{"compound": "MoSi2(001) (I4/mmm)/K2Te(110) (Fm-3m) interface", "method": "r2SCAN+rVV10", "remark": "this method failed a lab check: work of separation", "interfacial work of separation [J/m^2]": 0.590}